Calculated properties

a vertical MoSi$_2$N$_4$/MoSTe heterostructure of monolayers was studied in r²SCAN+rVV10 with HSE06 band edges (remark: this method failed a lab check: barrier for holes), where its E$_v$(bottom layer) - E$_v$(top layer) equals 1.29 eV.

Within r²SCAN+rVV10 with HSE06 band edges, a vertical HfS$_3$/MoS$_2$ heterostructure of monolayers (remark: this method failed a lab check: barrier for holes) is found to have an E$_v$(bottom layer) - E$_v$(top layer) of 0.325 eV.

GeH on HfSe2 was studied in r²SCAN+rVV10 with HSE06 band edges (remark: unreliable, as it has next to no gap; this method failed a lab check: barrier for holes), where its E$_v$(bottom layer) - E$_v$(top layer) equals -0.718 eV.

a vertical WTeSe/PbFI heterostructure of monolayers was studied in r²SCAN+rVV10 with HSE06 band edges (remark: this method failed a lab check: barrier for holes), where its E$_v$(bottom layer) - E$_v$(top layer) equals -1.573 eV.

a vertical SnSe$_2$/MoSi$_2$N$_4$ heterostructure of monolayers was studied in r²SCAN+rVV10 with HSE06 band edges (remark: this method failed a lab check: barrier for holes), where its E$_v$(bottom layer) - E$_v$(top layer) equals 0.506 eV.

MoTeSe on ZrS2 was studied in r²SCAN+rVV10 with HSE06 band edges (remark: this method failed a lab check: barrier for holes), where its E$_v$(bottom layer) - E$_v$(top layer) equals -1.136 eV.

CH on MgAl2S4 was studied in r²SCAN+rVV10 with HSE06 band edges (remark: this method failed a lab check: barrier for holes), where its E$_v$(bottom layer) - E$_v$(top layer) equals -0.588 eV.

a vertical WTe$_2$/PtTeSe heterostructure of monolayers was studied in r²SCAN+rVV10 with HSE06 band edges (remark: this method failed a lab check: barrier for holes), where its E$_v$(bottom layer) - E$_v$(top layer) equals -0.666 eV.

a vertical SnSe$_2$/CdPSe$_3$ heterostructure of monolayers was studied in r²SCAN+rVV10 with HSE06 band edges (remark: this method failed a lab check: barrier for holes), where its E$_v$(bottom layer) - E$_v$(top layer) equals 0.262 eV.

a vertical PbO/HfS$_3$ heterostructure of monolayers was studied in r²SCAN+rVV10 with HSE06 band edges (remark: this method failed a lab check: barrier for holes), where its E$_v$(bottom layer) - E$_v$(top layer) equals -0.988 eV.

a vertical HfSe$_3$/WSeTe heterostructure of monolayers was studied in r²SCAN+rVV10 with HSE06 band edges (remark: unreliable, as it has next to no gap; this method failed a lab check: barrier for holes), where its E$_v$(bottom layer) - E$_v$(top layer) equals 0.933 eV.

a vertical PtS$_2$/MoS$_2$ heterostructure of monolayers was studied in r²SCAN+rVV10 with HSE06 band edges (remark: this method failed a lab check: barrier for holes), where its E$_v$(bottom layer) - E$_v$(top layer) equals 0.646 eV.